DFT results

DFT-r2SCAN run on B19 VPt, +3% uniaxial strain along [001] finished: distance from Pt to its farthest first-shell neighbor = 2.861 Å, average transverse strain = -0.732 %
DFT-r2SCAN run on monoclinic Pt2AgAuGa4 [Pm], +2% biaxial strain in the (010) plane finished: distance from Pt to its farthest first-shell neighbor = 2.619 Å, out-of-plane strain normal to (010) = -3.093 %